formula	space group	theory	remark	total magnetic moment [μB/formula unit]
CaMnBi₂	P4/nmm	PW91	not the ground state	4.14
Bi₄Mn₃ScO₁₂	C2	r2SCAN	the magnetic order is undecided	12.0